Computed values

trigonal As$_2$MnO$_6$ in No. 162, at a temperature of 300 K; r2SCAN+U; 100 × F$_{cubic}$/F$_{harmonic}$ at classical thermal displacements 11; percentage contribution of four-phonon processes to the scattering of heat-carrying phonons 6; percentage contribution of tunneling to thermal conductivity 2
Sc2Se3 in R-3m, at 300 K; r2SCAN+rVV10; 100 × F$_{cubic}$/F$_{harmonic}$ at classical thermal displacements 20; percentage contribution of four-phonon processes to the scattering of heat-carrying phonons 6; percentage contribution of tunneling to thermal conductivity 2